Computed values

We ran optB86b-vdW on PbSn32S7F48 (R3) and found that its calculated band gap is 0.78 eV.